DFT results

ordered inverse spinel magnesium gallate (space group P4$_1$22, tetragonal), Mg-site vacancy (VMg); r²SCAN with HSE06 band edges; E(-2/-1) - E$_{VBM}$ 2.33 eV; E$_{CBM}$ - E(-2/-1) 2.42 eV